DFT results

1. tetragonal Hf2VAu in #129: DFT-r2SCAN unit cell volume (Z = 10) 745.2 Å³, volume per atom 18.63 Å³
2. monoclinic Zn2SnSeS3 in #8: DFT-PBEsol unit cell volume (Z = 2) 316.4 Å³, volume per atom 22.60 Å³
3. NiAs-type VP in P63/mmc: DFT-PBEsol unit cell volume 51.47 Å³, number of atoms in the cell 4, volume per atom 12.87 Å³
4. triclinic Pr6CoBr10 in #2: r²SCAN+rVV10 unit cell volume (Z = 1) 574.4 Å³
5. rhombohedral Ba3NiO4 in #167: DFT-PBEsol unit cell volume (hexagonal axes, 48 atoms) 855.6 Å³
6. Ba4Pt2LiAuAs4 in Imm2: PET-MAD-S 1.6 (machine-learned potential) unit cell volume (Z = 2) 635.1 Å³
7. rhombohedral VTiCN in #160: DFT (LDA) unit cell volume (hexagonal axes, 12 atoms) 106.7 Å³
8. orthorhombic Ti3B3N in #63: DFT-r2SCAN unit cell volume (28 atoms) 263.8 Å³
9. triclinic LiZn6Mo16TcO56 in #1: DFT-r2SCAN unit cell volume 1449 Å³, number of atoms in the cell 80
10. rhombohedral In3GaO6 in #148: DFT-r2SCAN unit cell volume (hexagonal axes) 732.0 Å³, number of formula units Z 6
11. hexagonal CsTaI3 in #194: DFT-PBEsol unit cell volume (Z = 2) 366.6 Å³
12. tetragonal La2PtO4 in #139: DFT-PBE unit cell volume 216.1 Å³, number of atoms in the cell 14
13. tetragonal ordered In0.5Al0.25Ga0.25S in #121: DFT-PBEsol unit cell volume 355.5 Å³, number of atoms in the cell 16, volume per atom 22.22 Å³
14. rhombohedral ordered YSc0.5Al0.5N2 in #160: PET-OMAD-S (machine-learned potential) unit cell volume (hexagonal axes) 287.3 Å³, number of atoms in the cell 24
15. tetragonal Nb5AlSn2 in #140: DFT-PBEsol unit cell volume 577.8 Å³, number of atoms in the cell 32
16. Sc3NiPd2 in P4/mmm: DFT-r2SCAN unit cell volume (Z = 1) 102.7 Å³